Simulation summary

compound  space group  functional  electron mobility at 300 K (mean over directions) [cm²/(V s)]  hole mobility at 300 K (mean over directions) [cm²/(V s)]
Al2 N1 P1  Pmc2$_{1}$  PBEsol on HSE06 bands + spin-orbit coupling  796.2  115.1